First-principles data

formula	space group	system	functional	remark	result
YInF6	Fm-3m	interstitial F, in the growth that favours it most	r2SCAN with HSE06 band edges	-	formation energy in the 0 charge state with the Fermi level at the valence band maximum 1.59 eV; formation energy in the -1 charge state with the Fermi level at the valence band maximum 4.32 eV
cubic Sr(NO3)2	Pa-3, #205	substitutional La impurity at the Sr site, in equilibrium with the host's decomposition products	r2SCAN with HSE06 band edges	further charges may be stable	formation energy in the +1 charge state with the Fermi level at the valence band maximum -1.48 eV; formation energy in the 0 charge state with the Fermi level at the valence band maximum 3.05 eV; formation energy in the -1 charge state with the Fermi level at the valence band maximum 7.48 eV
triclinic Ba3SrSb2O9	P-1, #2	substitutional F impurity at the O site, 2i site at (0.42, 0.26, 0.57), under the growth conditions most favorable for the defect	r2SCAN with HSE06 band edges	-	formation energy in the +1 charge state with the Fermi level at the valence band maximum -2.04 eV; formation energy in the 0 charge state with the Fermi level at the valence band maximum 2.00 eV; formation energy in the -1 charge state with the Fermi level at the valence band maximum 4.92 eV
Zr2Pt2GaSb	I-42d	Se on Sb's site, in the growth that favours it most	r2SCAN with HSE06 band edges	-	formation energy in the +1 charge state with the Fermi level at the valence band maximum 0.60 eV; formation energy in the 0 charge state with the Fermi level at the valence band maximum 1.89 eV
Ba4Ti3O10	Fmm2	Al on Ti's site, site 8c at 0 0.14 0.49, in the growth that favours it most	r2SCAN with HSE06 band edges	-	formation energy in the +1 charge state with the Fermi level at the valence band maximum 1.07 eV; formation energy in the -1 charge state with the Fermi level at the valence band maximum 2.23 eV
epsilon-Ag2V4O11	C2/m, #12	substitutional Cl impurity at the O site, Wyckoff 4i, x = 0.18, y = 0, z = 0.02, at equilibrium with the decomposition phases	r2SCAN with HSE06 band edges	further charges may be stable	formation energy in the 0 charge state with the Fermi level at the valence band maximum 1.71 eV
rhombohedral Ba3Sc4O9	R-3m, #166	substitutional K impurity at the Ba site, 6c site at fractional coordinates (0, 0, 0.42), growth optimized for forming this defect	r2SCAN with HSE06 band edges	further charges may be stable	formation energy in the +1 charge state with the Fermi level at the valence band maximum 1.37 eV; formation energy in the -1 charge state with the Fermi level at the valence band maximum 1.77 eV
monoclinic Y2Mo4O15	P2_1/c, #14	substitutional F impurity at the O site, Wyckoff position 4e (0.28, 0.65, 0.08), at the chemical potential limit most favorable to the defect	r2SCAN with HSE06 band edges	-	formation energy in the +1 charge state with the Fermi level at the valence band maximum -1.90 eV; formation energy in the 0 charge state with the Fermi level at the valence band maximum 2.03 eV